## CoInTaSe3 (space group #11)
r2SCAN results
D(EF): 0.18 per eV per atom

## Al(TeO3)F (space group #14)
r2SCAN results
occupation n_2p per O atom: 5.1
barycentre of the filled part of the O 2p band referenced to the valence band edge Ev: -2.82 eV
occupation n_2p per F atom: 5.7
barycentre of the filled part of the F 2p band referenced to the valence band edge Ev: -4.58 eV

## As46Se33Si21 glass
r²SCAN+rVV10 results
remark: a learned potential made the glass
specific heat capacity in the harmonic approximation at 500 K: 0.363 J/(g K)
specific heat capacity in the harmonic approximation at 600 K: 0.366 J/(g K)

## Hf3Si2 deposited on Si(111), with Y segregation
r2SCAN results
interfacial energy: 0.50 J m⁻²

## TlCdCl3 (space group Pnma)
r²SCAN+rVV10 results
Pugh's ratio B/G: 2.43
longitudinal elastic wave velocity (vl): 2.91 km s⁻¹
S-wave velocity VS: 1.50 km s⁻¹
average elastic wave velocity vm: 1.68 km s⁻¹
Debye temperature θD: 169 K
minimum lattice thermal conductivity: 0.38 W/m·K

## zircon-type ScVO4, hydrogen interstitial defect (H_i)
r²SCAN with HSE06 band edges results
remark: further charges may be stable
N_unpaired (q = +1): 0.00
N_unpaired (q = 0): 1

## ScNiAl3 (space group Pnma)
r2SCAN results
magnitude of the Ni quadrupole coupling constant: 8.81 MHz
highest Ni NQR frequency: 4.44 MHz

## CaZn2N2 (space group #164), at 600 K
r2SCAN results
κL along a in a single 100 nm grain: 3.6 W/m·K
lattice thermal conductivity κL of an individual 100 nm crystallite along the b axis: 3.6 W/m·K
intragrain lattice thermal conductivity along c for a grain size of 100 nm: 3.1 W/m·K

## C2F6S (space group P21/m), at 2 GPa
rVV10 results
V/N: 12.1 Å³/atom

## YZnGe(10-14) surface (space group #194), outermost layer Zn, subsurface Ge, Ge, Zn and 4 Y
r2SCAN results
average surface stress (fxx + fyy)/2 (positive in tension): 1.1 N/m

## TiCoPtZn(110) surface (space group #216), outermost layer TiCoPtZn, subsurface TiCoPtZn
r2SCAN results
average surface stress (fxx + fyy)/2 (positive in tension): 2.7 N/m

## K2TlAgBr5 (space group #36)
r²SCAN+rVV10 results
energy above the convex hull: 47 meV/atom
energy of cohesion: 2.83 eV atom⁻¹
density: 4.69 g/cm³
formation energy with SOC: -1.169 eV atom⁻¹

## RbBrCl2 (space group #166)
TASK results
directional harmonic mean hole mass ⟨1/mh*⟩⁻¹: 2.071 mₑ

## Hf3Pd (space group #123)
HSE12 results
N(E) within ~0.4 eV of EF: 0.795 states/eV per atom

## CuSi2P3 (space group #9), silicon on the copper site (SiCu), in the growth that favours it most
r²SCAN with HSE06 band edges results
remark: further charges may be stable
formation energy ΔEf with the Fermi level at the center of the bandgap: 1.93 eV

## ZrSeS4 (space group P2/m)
r2SCAN results
directional harmonic mean hole mass ⟨1/mh*⟩⁻¹: 0.223 mₑ

## Rh2CuGa (space group #123)
r2SCAN results
remark: metallic, and in good metals electrons carry most of the heat
Pugh's ratio B/G: 2.86
longitudinal elastic wave velocity (vl): 5.41 km s⁻¹
S-wave velocity VS: 2.64 km s⁻¹
average elastic wave velocity vm: 2.97 km s⁻¹
Debye temperature θD: 375 K
minimum lattice thermal conductivity: 1.1 W/m·K

## wurtzite GaN (space group P63mc), S on N's site next to a vacancy of Ga
r2SCAN results
remark: S_N–v_Ga can rearrange into a lower defect
(+1/0) CTL above the VBM: 0.63 eV
(0/-1) CTL above the VBM: 1.00 eV
(-1/-2) CTL above the VBM: 1.39 eV

## alpha-Zn2V2O7, native vanadium interstitial
r²SCAN with HSE06 band edges results
remark: further charges may be stable
(+3/+2) CTL above the VBM: 2.22 eV
(+3/+2) CTL below the CBM: 1.82 eV
(+2/+1) CTL above the VBM: 2.67 eV
(+2/+1) CTL below the CBM: 1.36 eV

## In2TeO6 (space group #150), magnesium substitutional on indium (MgIn), site 3f at 0.71 0 0.5
r²SCAN with HSE06 band edges results
remark: further charges may be stable
zero-phonon line energy E_ZPL for capture of an electron by the defect with charge 0: 1.80 eV
lattice reorganization energy λ (e⁻ capture, initial q = 0): 1.13 eV
average phonon energy for electron capture in charge state 0: 52 meV
Huang–Rhys factor (lower bound) for electron capture in the 0 charge state: 21.6
configuration-coordinate crossing-point barrier for electron capture by the 0 charge state: 0.10 eV
vertical emission energy for radiative electron capture by the 0 state: 0.67 eV

## NaI(100) (Fm-3m) on an InGaO3(10-12) (P63/mmc) substrate
r²SCAN+rVV10 results
separation work: 0.581 J m⁻²
shortest film–substrate distance: 2.19 angstrom
potential step due to the interface dipole: -1.65 eV

## SrAl2TeO6 (space group C2/c), at 300 K
r2SCAN results
3rd-order/2nd-order force ratio in percent for thermal displacements with classical statistics: 15
percentage share of four-phonon interactions in the scattering of heat-conducting phonons: 5
tunnelling contribution as a percentage of thermal conductivity: 7

## Ca3SeF3 (space group #148)
r²SCAN shifted to the HSE06 gap results
calculated offset of the absorption onset above the band gap: 0.30 eV
energy at which direct absorption first reaches 10 per micrometre: 1.89 eV
direct absorption coefficient at 589 nm: 27 per μm
ideal solar cell efficiency for a 0.5 μm thick absorber with direct absorption only: 20.3 %

## MoRuFe2 (space group #123)
PBEsol results
remark: not the ground state
V/N: 12.2 Å³/atom